Cu2 S4 Si1 Sr1 in #23; r²SCAN; 3d orbital population per Cu atom (occupied states) 9.8; centroid of the occupied Cu 3d PDOS (E_VBM = 0) -2.40 eV; 3p orbital population per Si atom (occupied states) 2.2; 3p orbital population per S atom (occupied states) 4.9; centroid of the occupied S 3p PDOS (E_VBM = 0) -4.45 eV
Cs1 Ga9 K2 in #119; r²SCAN; 5p orbital population per Cs atom (occupied states) 5.9; centroid of the occupied Cs 5p PDOS (E_VBM = 0) -10.04 eV; 3p orbital population per K atom (occupied states) 6.0; centroid of the occupied K 3p PDOS (E_VBM = 0) -15.71 eV; 4s orbital population per Ga atom (occupied states) 1.1; centroid of the occupied Ga 4s PDOS (E_VBM = 0) -6.32 eV